| crystal | space group | system | theory | remark | result |
|---|---|---|---|---|---|
| SnSSe(001) surface | #216 | slab thickness = 10.6 Å | HSE06 | - | calculated minimum direct band gap 1.257 eV |
| Mg-Zr-Zn compound MgZr6Zn | #200 | - | r²SCAN | - | real permittivity ε′ at 633 nm -11; ε2 at 633 nm 20 |
| Bi2OS2 | P4/nmm | +2% biaxial strain in the (001) plane | PET-MAD-S 1.6+D3(BJ) (machine-learned potential) | - | elastic strain energy 9.469 meV per atom; mean in-plane stress σ∥ (positive = tensile) 3.434 GPa |
| amorphous Si0.86Mg0.14O1.353N0.338 | - | - | r2SCAN+rVV10 | a learned potential made the glass; this method failed its lab check; its conductivities tend to be low | thermal conductivity (Allen-Feldman, 300 K) 1.03 W/m·K; thermal diffusivity (300 K) 0.540 mm²/s |
| ThIrSi3 (thorium iridium silicide) | #107 | - | r²SCAN | - | orbital-resolved DOS at EF for Th 6d (eV⁻¹ per Th atom) 0.44; orbital-resolved DOS at EF for Th 5f (eV⁻¹ per Th atom) 0.30; orbital-resolved DOS at EF for Ir 5d (eV⁻¹ per Ir atom) 0.23; orbital-resolved DOS at EF for Si 3p (eV⁻¹ per Si atom) 0.18 |
| HfSnO4 (hafnium tin oxide) | #65 | Sn vacancy (V_{Sn}) | r2SCAN with HSE06 band edges | - | unpaired electron count at charge -4 0.00 |
| K2S3O6 | #62 | - | r²SCAN | - | vibrational Helmholtz free energy at 50 K 77 meV per atom; vibrational Helmholtz free energy at 100 K 73 meV per atom; vibrational Helmholtz free energy at 200 K 58 meV per atom; vibrational Helmholtz free energy at 298 K 35 meV per atom; vibrational Helmholtz free energy at 600 K -68 meV per atom; vibrational Helmholtz free energy at 1000 K -258 meV per atom |
| Ba3La2Cr2Ti3O15 | Cmmm | - | HSE06 | - | clamped-ion dielectric permittivity ε(∞) 5.26; n 2.29; double refraction 0.021; reflectivity below the band gap 0.154; αe 43.2 Å³ per formula unit |